DFT results

At the rigid-ion Morse (force field) level, tetragonal SnSiO₄ (space group I4₁/a, no. 88) shows a volume of the conventional unit cell of 243.5 Å³, a number of formula units Z of 4 and a volume per atom of 10.15 Å³.

According to RPBE, TiTaCo6 (space group P4/mmm) has a unit cell volume (8 atoms) of 96.13 Å³.

According to SCAN+rVV10, rhombohedral Ta₂W₃Nb₂ (space group R3̄m, no. 166) has a cell volume V (hexagonal axes) of 347.7 Å³ and a number of atoms in the cell of 21.

According to r²SCAN+rVV10, La4PNSe2 (space group P2/m) has a cell volume V (8 atoms) of 203.5 Å³.

At the r²SCAN+U level, cubic LaCu₇O₁₂ (space group Im3̄, no. 204) shows a volume of the unit cell of 389.2 Å³, a number of formula units Z of 2 and a volume per atom of 9.730 Å³.

According to DFT (PBEsol), tetragonal K₂CdSiTe₄ (space group I4̄2m, no. 121) has a volume of the unit cell of 510.4 Å³ and a number of formula units Z of 2.

According to r2SCAN meta-GGA, orthorhombic SrTi₂O₅ (space group Cmcm, no. 63) has a cell volume V (32 atoms) of 390.4 Å³.

According to HSE06 hybrid DFT, orthorhombic MnFeSi₈ (space group Cmmm, no. 65) (remark: doubtful) has a volume of the unit cell (Z = 2) of 287.2 Å³ and a volume per atom of 14.36 Å³.